{"compound": "VMoPt8", "space_group": "P4/m, No. 83", "method": "r2SCAN+rVV10", "volume [Å³/atom]": 14.8}
{"compound": "CsHgAsS3", "space_group": "P2_1/c, No. 14", "method": "HSE06", "calculated Eg^dir [eV]": 2.86, "calculated energy gap including spin-orbit interaction [eV]": 2.86, "calculated SOC-corrected minimum direct gap [eV]": 2.86}
{"compound": "Y4ZrIn5", "space_group": "P4/mmm", "method": "r2SCAN", "K0 [GPa]": 68}
{"compound": "amorphous Si23Al9.7Li4.5O62.8", "method": "r2SCAN with HSE06's shift", "remark": "a learned potential made the glass", "calculated Tauc band gap [eV]": 6.70, "optical constant n at 633 nm": 1.517}
{"compound": "Li2CdSnTe4", "space_group": "I-42m, No. 121", "method": "HSE06+D3", "calculated Eg^dir [eV]": 1.73, "calculated energy gap including spin-orbit interaction [eV]": 1.39, "crystallographic density Dx [g/cm³]": 5.15, "energy relative to competing phases [meV atom⁻¹]": 27}
{"compound": "Zr3Pt4Sb4", "space_group": "I-42m, No. 121", "system": "positive charge carriers (holes)", "method": "HSE06 + SOC", "max. power factor/τ (T = 300 K) [×10¹⁰ W/(m K² s)]": 14, "max. power factor/τ (T = 600 K) [×10¹⁰ W/(m K² s)]": 34, "max. power factor/τ (T = 900 K) [×10¹⁰ W/(m K² s)]": 48}
{"compound": "Ag2AlBS4", "space_group": "I-4, No. 82", "method": "r2SCAN", "CBM effective mass [m₀]": 0.27}
{"compound": "cubic NbRuSb(110) on cubic BAs(110)", "method": "r2SCAN+rVV10 with HSE06 band edges", "valence band offset ΔEv (positive if lower in the substrate) [eV]": -0.0640, "conduction band offset ΔEc (positive if lower in the substrate) [eV]": -0.825}
{"compound": "Cs3Pr2HoSe6", "space_group": "C2/m", "method": "HSE06", "remark": "4f levels left out", "calculated band gap Eg [eV]": 2.57}
{"compound": "SrPdIn4", "space_group": "Cmcm, No. 63", "method": "PBEsol", "Debye temperature (elastic) [K]": 218.8}
{"compound": "Sr5As4", "space_group": "Cmce, No. 64", "method": "r2SCAN+rVV10", "highest lattice vibrational frequency [1/cm]": 221, "mean phonon frequency [1/cm]": 118, "Debye temperature from the mean phonon frequency [K]": 226, "largest phonon band gap [1/cm]": 25, "energy of zero-point lattice vibrations [meV atom⁻¹]": 21.9, "constant-volume specific heat (Cv, 298 K) [J/g·K]": 0.295}
{"compound": "La2RhIr3P4", "space_group": "P-4m2, No. 115", "method": "r2SCAN", "K0 [GPa]": 174}
{"compound": "Li2PrTbO2Se2", "space_group": "P4mm, No. 99", "method": "r2SCAN", "energy separation between the two highest valence bands [eV]": 0.00}
{"compound": "BaAg8In4", "space_group": "I4/mmm, No. 139", "method": "r2SCAN", "worst-axis resistivity scaling figure of merit ρ0 × λ [×10⁻¹⁶ Ω m²]": 19.5}
{"compound": "Y3RhIn2Al3", "space_group": "P-62m, No. 189", "method": "r2SCAN", "In 5p orbital occupancy per atom": 2.4, "occupied In 5p band center relative to the Fermi level [eV]": -2.05, "Al 3p orbital occupancy per atom": 2.2, "occupied Al 3p band center relative to the Fermi level [eV]": -2.81}
{"compound": "BaCrF6", "space_group": "R-3m", "system": "spins ferromagnetic", "method": "HSE06", "magnetization M [μB per atom]": 0.25}
{"compound": "Cu2GeTe2Se", "space_group": "Cc, No. 9", "method": "r2SCAN", "volume [Å³/atom]": 25.0}
{"compound": "WCr2B4", "space_group": "Immm", "method": "r2SCAN", "worst-axis resistivity scaling figure of merit ρ0 × λ [×10⁻¹⁶ Ω m²]": 21.7}
{"compound": "C6H14N8NiO2", "space_group": "P2_1/c, No. 14", "method": "r2SCAN+rVV10 shifted to the HSE06 gap", "refractive index at 29° from [001] at a wavelength of 589 nm": 1.57, "refractive index along the b axis at 589 nm": 1.96, "refractive index at 589 nm in a direction 36° from the a axis": 2.17}
{"compound": "TaMo2S3Se3", "space_group": "Cm, No. 8", "system": "+1.5% (001) biaxial strain", "method": "v2-sregTM", "electronic DOS in a window of about ±0.2 eV centered on the Fermi energy [states/eV per atom]": 0.335}
{"compound": "Ba3BrCl5", "space_group": "Amm2", "method": "HSE06", "calculated Eg (direct) [eV]": 5.737}
{"compound": "Hf5Ru4Ir", "space_group": "P4/mmm", "method": "r2SCAN", "Hf–Ru nearest-neighbor distance [Å]": 2.79, "Hf–Ir nearest-neighbor distance [Å]": 2.81}
{"compound": "spinel ZnCr2S4", "space_group": "Fd-3m", "method": "AM05", "calculated Eg^dir [eV]": 0.57}
{"compound": "Na2AcScTe4", "space_group": "P2/m, No. 10", "method": "r2SCAN+rVV10", "average Bader charge of Na [e]": 0.86, "average Bader charge of Sc [e]": 1.74, "average Bader charge of Ac [e]": 1.88, "average Bader charge of Te [e]": -1.33}
{"compound": "CH4N2S", "space_group": "P-421m", "method": "r2SCAN+D3(BJ)", "volume [Å³/atom]": 12.3}
{"compound": "SrZn(SeO4)2", "space_group": "R-3, No. 148", "method": "r2SCAN", "volume [Å³/atom]": 12.8}
{"compound": "Sc6P2S3", "space_group": "C2/m, No. 12", "method": "r2SCAN", "EFG tensor eigenvalue Vzz for P [×10²¹ V/m²]": -0.32, "asymmetry parameter of the electric field gradient at P": 0.61}
{"compound": "TaW2Se4S2", "space_group": "R3m, No. 160", "method": "r2SCAN+rVV10", "magnetization M [μB per atom]": 0.06}
{"compound": "Ra2In2O5", "space_group": "Ima2, No. 46", "system": "indium-on-radium antisite defect (In_{Ra}), at the chemical potential limit most favorable to the defect", "method": "r2SCAN with HSE06 band edges", "defect formation energy ΔHD,q (q = +1, EF = EV) [eV]": -0.36, "defect formation energy ΔHD,q (q = 0, EF = EV) [eV]": 1.51}
{"compound": "La5Mg2Ru3", "space_group": "I2_13, No. 199", "method": "r2SCAN", "average Bader charge of La [e]": 1.01, "average Bader charge of Mg [e]": 1.18, "average Bader charge of Ru [e]": -2.46}
{"compound": "Sc2MgIn", "space_group": "Fm-3m, No. 225", "method": "r2SCAN", "magnetization M [μB per atom]": 0.00}
{"compound": "SrNi2Ge2", "space_group": "P4/nmm, No. 129", "method": "r2SCAN", "density of states at the Fermi energy [per eV per atom]": 0.53}